Q: What does DFT-r2SCAN give for Ti3Ir2Ga (P4/mmm, no. 123)?
A: The cell volume is 92.22 Å³, the number of atoms in the cell is 6 and the volume per atom is 15.37 Å³.

Q: What does DFT-PBEsol give for NiAs-type PdTe?
A: The cell volume is 84.09 Å³ and the number of atoms in the cell is 4.